Computed values

compound  symmetry  case  observed  method  remark  result
wurtzite zinc(II) oxide  -  -  density 5.66 g/cm³ (zincite, 293 K), cohesive energy 3.78 eV per atom (heats of formation)  r2SCAN+rVV10  -  mass density 5.77 g/cc; E_hull (compound itself excluded from the hull) -954 meV per atom; cohesive energy 3.93 eV per atom
orthorhombic Pt2Os3O7 (platinum osmium oxide)  #62  -  -  r2SCAN  -  mass density 12.85 g/cc; E_hull (compound itself excluded from the hull) 111 meV per atom; cohesive energy 5.42 eV per atom; density of states at the Fermi level 0.47 per eV per atom
monoclinic Ta18EuLi17O35N  #8  -  -  r2SCAN  -  mass density 9.67 g/cc; E_hull (compound itself excluded from the hull) 52 meV per atom; cohesive energy 6.36 eV per atom
hexagonal Mn3Fe2Ge3 (manganese iron germanide)  #193  -  -  r2SCAN  -  mass density 7.49 g/cc; E_hull (compound itself excluded from the hull) 15 meV per atom; cohesive energy 3.97 eV per atom; density of states at the Fermi level 0.44 per eV per atom
non-crystalline Se-As-Ga-Ge (23 at.% As, 23 at.% Ga and 21 at.% Ge, balance Se)  -  -  -  r2SCAN+rVV10  a learned potential made the glass  ρ 4.94 g/cc
monoclinic BaNaBO3  #12  -  -  rev-vdW-DF2  -  mass density 4.50 g/cc; E_hull (compound itself excluded from the hull) -34 meV per atom
non-crystalline NiWB (atomic ratio Ni:W:B = 50:10:40)  -  -  -  r2SCAN  a learned potential made the glass  ρ 9.37 g/cc
triclinic Sc23Ga7Sn2O48 (scandium gallium tin oxide)  #1  -  -  HSE06  -  mass density 4.53 g/cc
tetragonal BeCP2  #122  -  -  r2SCAN+rVV10  -  mass density 2.84 g/cc; E_hull (compound itself excluded from the hull) 307 meV per atom; cohesive energy 4.67 eV per atom
BiMoO4  Pna21  -  -  r2SCAN  -  mass density 7.58 g/cc; E_hull (compound itself excluded from the hull) 53 meV per atom; cohesive energy 5.00 eV per atom
rhombohedral Mn4Si3 (manganese silicide)  #148  -  -  r2SCAN  -  mass density 5.77 g/cc; E_hull (compound itself excluded from the hull) 75 meV per atom; cohesive energy 4.13 eV per atom; density of states at the Fermi level 0.25 per eV per atom
ScIrSi  Pnma  -  -  r2SCAN  -  mass density 9.23 g/cc; E_hull (compound itself excluded from the hull) -116 meV per atom; cohesive energy 6.51 eV per atom; density of states at the Fermi level 0.26 per eV per atom
Sc3Cu2Ga  F-43m  -  -  r2SCAN  -  mass density 5.21 g/cc; cohesive energy 4.11 eV per atom; density of states at the Fermi level 0.641 per eV per atom
K2AgNbS4  Fddd  -  -  r2SCAN+rVV10  -  mass density 3.15 g/cc; E_hull (compound itself excluded from the hull) -4 meV per atom; cohesive energy 4.16 eV per atom
monoclinic In4Se5S3  #8  ordering with Cm symmetry, 40% of pairs unlike  -  HSE06+D3  -  mass density 5.192 g/cc; mean nearest-neighbor separation 2.461 Å; unit cell dimension a 22.44 Å; lattice parameter b 3.849 Å; lattice parameter c 7.194 Å; lattice parameter β (conventional cell) 102.0 °
rhombohedral iridium sesquisulfide (Ir2S3)  #167  -  Ir2S3 (Pbcn): density 10.2 g/cm³, cohesive energy 5.06 eV per atom  r2SCAN+rVV10  -  mass density 9.83 g/cc; cohesive energy 5.39 eV per atom
triclinic Bi7PmLa7IO32  #1  -  -  r2SCAN  -  mass density 7.53 g/cc; E_hull (compound itself excluded from the hull) 45 meV per atom
monoclinic Ag3InCl8 (silver indium chloride)  #12  -  -  r2SCAN+rVV10  -  mass density 4.15 g/cc
orthorhombic uranyl oxide (UO3)  #63  -  UO3 (α): density 8.39 g/cm³ (X-ray)  r2SCAN+rVV10  -  mass density 8.30 g/cc; E_hull (compound itself excluded from the hull) 101 meV per atom; cohesive energy 6.78 eV per atom
Al2SbP  P-4m2  -  -  r2SCAN  -  mass density 3.48 g/cc; E_hull (compound itself excluded from the hull) 77 meV per atom; cohesive energy 3.71 eV per atom
monoclinic Fe8Ti3O18 (iron titanium oxide)  #12  -  -  r2SCAN+U  -  mass density 4.06 g/cc; E_hull (compound itself excluded from the hull) 74 meV per atom
CuHfVO5  P-3m1  -  -  r2SCAN  -  mass density 4.60 g/cc; E_hull (compound itself excluded from the hull) 230 meV per atom; cohesive energy 6.04 eV per atom
HfAl3C3  P63/mmc  -  -  r2SCAN  -  mass density 6.10 g/cc; E_hull (compound itself excluded from the hull) 46 meV per atom; cohesive energy 6.14 eV per atom; density of states at the Fermi level 0.12 per eV per atom
BaMg2  P63/mmc  -  -  r2SCANh  -  mass density 3.03 g/cc
tetragonal Sc-V-Ga compound ScV2Ga4  #139  -  -  r2SCAN  -  mass density 6.45 g/cc; E_hull (compound itself excluded from the hull) -66 meV per atom; cohesive energy 4.04 eV per atom; density of states at the Fermi level 0.42 per eV per atom
triclinic Ti3RuGa2Ge3 (titanium ruthenium gallium germanide)  #1  -  -  r2SCAN  -  mass density 6.82 g/cc; E_hull (compound itself excluded from the hull) 47 meV per atom; cohesive energy 4.73 eV per atom; density of states at the Fermi level 0.38 per eV per atom
rhombohedral Ga3AlO6 (gallium aluminum oxide)  #148  -  -  r2SCAN+rVV10  -  mass density 5.76 g/cc; E_hull (compound itself excluded from the hull) 48 meV per atom; cohesive energy 5.37 eV per atom
amorphous Sb20Ge6Te63Se11  -  -  -  r2SCAN+rVV10  a learned potential made the glass  ρ 5.681 g/cc; Young's modulus 21.050 GPa; average atomic coordination 2.556; average bond length 2.802 Å; energy of formation 0.013 eV per atom
cubic CaCo2O4 (calcium cobalt oxide)  #227  -  -  r2SCAN  -  mass density 4.94 g/cc; E_hull (compound itself excluded from the hull) 126 meV per atom; cohesive energy 5.06 eV per atom
Nd4As3Te  Cmmm  -  -  r2SCAN+rVV10  -  mass density 6.81 g/cc; E_hull (compound itself excluded from the hull) 14 meV per atom; density of states at the Fermi level 0.23 per eV per atom
orthorhombic Ta2N3 (tantalum nitride)  #63  -  -  r2SCAN  -  mass density 12.83 g/cc; cohesive energy 7.25 eV per atom; density of states at the Fermi level 0.17 per eV per atom
Ba2MnTiS6  R-3m  -  -  r2SCAN  -  mass density 4.22 g/cc